Au4Pd2Ca [I4/mmm] by GGA-PBEsol -> volume 18.0 Å³ per atom
Hg3ZnSe4 [I-42m] by GGA-PBEsol -> volume 27.0 Å³ per atom